* YRhSb (F$\bar{4}$3m), (110) surface plane: r2SCAN meta-GGA surface formation energy 1.1 J/m²
* CaZnSe2 (P-4m2), (001) surface: r2SCAN+rVV10 surface formation energy 0.3 J/m²
* BaPtSi$_{3}$ (I4mm), (110) surface plane, another cut: DFT (PBE) surface formation energy 0.8 J/m²
* β-molybdenum monoboride, (150) surface plane: r2SCAN+rVV10 surface formation energy 3.4 J/m²
* CaYPtGe (Amm2), (111) surface plane: r2SCAN meta-GGA surface formation energy 0.9 J/m²
* SrCu$_{2}$Sb$_{2}$ (P4/nmm), (100) surface plane, 6.9 Å film: DFT (PBE) surface formation energy 0.6 J/m²
* MgCoGa$_{2}$ (Pnma), (110) surface plane, no spin: r2SCAN meta-GGA surface formation energy 1.4 J/m²
* D022 CrNi$_{3}$, (100) surface plane, 3.5 Å film: revPBE (remark: not the ground state; doubtful: it includes the strain energy of another functional's geometry) surface formation energy 2.5 J/m²
* orthorhombic MgGeN2 (Pna21), (010) surface, 13.3 Å film: DFT-LDA (remark: doubtful: it includes the strain energy of another functional's geometry) surface formation energy 2.0 J/m²
* Mg$_{3}$Au (P6$_{3}$/mmc), (11$\bar{2}$2) surface plane: r2SCAN meta-GGA surface formation energy 1.1 J/m²
* half-Heusler ScNiSb (F$\bar{4}$3m), (110) surface plane, 8.5 Å film: SevenNet-0+D3(BJ) (machine-learned potential) surface formation energy 1.5 J/m²
* β-ZrSi (Cmcm), (010) surface, 19.8 Å film: DFT (PBE) (remark: doubtful: it includes the strain energy of another functional's geometry) surface formation energy 2.0 J/m²